Calculated properties

compound & space group & case & method & calculated energy gap [eV] \\
\hline
Ru$_{2}$HfGe$_{2}$ & I4/mmm, no. 139 & at the lattice parameters of Co$_{2}$HfGe$_{2}$ & HSE06 & 0.0 \\